Simulation summary

formula & space group & method & vibrational free energy (50 K) [meV/atom] & vibrational free energy (100 K) [meV/atom] & vibrational free energy (200 K) [meV/atom] & vibrational free energy (298 K) [meV/atom] & vibrational free energy (600 K) [meV/atom] & vibrational free energy (1000 K) [meV/atom] \\
\hline
hexagonal SrRu2O6 & P63/mcm, #193 & DFT-r2SCAN & 67 & 65 & 56 & 39 & -48 & -218 \\
InAlS2 & C2/m & r²SCAN+rVV10 & 38 & 33 & 12 & -19 & -153 & -390 \\